Simulation summary

PBEsol gives ordered SnS0.2Te0.8 (R3m) a volume of the conventional unit cell (hexagonal axes, 30 atoms) of 882.1 Å³.